DFT results

Experiment gives the interface of GaN with AlN (wurtzite) a valence band offset of 0.57 eV (in size, film, AlN grown on GaN, strained).
Task: estimate the HSE06+SOC result for GaN/AlN on Al0.3125Ga0.6875N(10−10) (remark: this method failed a lab check: barrier for holes).
Answer: hole barrier from GaN into AlN 0.831 eV